Calculated properties

PET-OMAD-S+D3(BJ) (machine-learned potential) predicts that C10H8Cl2F2N2Pt (P-1) has a unit cell volume of 282.5 Å³ and a number of formula units Z of 1.
r2SCAN gives Sc2Pt2Ga3Si (Cm) a unit cell volume (Z = 2) of 264.0 Å³.
r2SCAN+D3(BJ) predicts that WHfS2Te2 (P-3m1) has a unit cell volume (12 atoms) of 266.7 Å³ and a volume per atom of 22.23 Å³.
PBEsol predicts that Sr2HfZrSb4 (strontium hafnium zirconium antimonide) (P2/m) has a unit cell volume of 232.2 Å³ and a number of atoms in the cell of 8.
r2SCAN predicts that Co23Rh24PtAs24 (cobalt rhodium platinum arsenide) (Pm) has a unit cell volume of 938.9 Å³, a number of atoms in the cell of 72 and a volume per atom of 13.04 Å³.
r2SCAN+rVV10 predicts that InAlI4 (P21/m) has a unit cell volume (24 atoms) of 985.4 Å³.
r2SCAN predicts that Li3Fe3Sb2O12 (P1) has a unit cell volume of 207.2 Å³ and a number of formula units Z of 1.
PBEsol predicts that LaCoSi (lanthanum cobalt silicide) (P4/nmm) has a unit cell volume (Z = 2) of 114.6 Å³.
PET-OMAD-S+D3(BJ) (machine-learned potential) gives InTe (P63/mmc) a unit cell volume (Z = 4) of 263.2 Å³ and a volume per atom of 32.90 Å³.
HSE06 gives Mg3ZnSe4 (I-42m) a unit cell volume of 409.0 Å³ and a number of atoms in the cell of 16.
r2SCAN+rVV10 predicts that CsLi2AcSb2 (P-3m1) has a unit cell volume (Z = 1) of 200.1 Å³.
r2SCAN predicts that Co2N (Fd-3m) has a unit cell volume of 443.0 Å³ and a number of atoms in the cell of 48.
PBEsol predicts that marcasite-type FeSe2 (Pnnm) has a unit cell volume of 95.49 Å³ and a number of atoms in the cell of 6.
r2SCAN predicts that RaNi2P4 (radium nickel phosphide) (Immm) has a unit cell volume (14 atoms) of 251.9 Å³.
r2SCAN predicts that TiMo3B8 (R3m) has a unit cell volume (hexagonal axes, 36 atoms) of 319.0 Å³.
MACE-MPA-0 (machine-learned potential) gives Sr2LaBiO6 (strontium lanthanum bismuth oxide) (P4/mmm) a unit cell volume of 174.5 Å³ and a number of atoms in the cell of 10.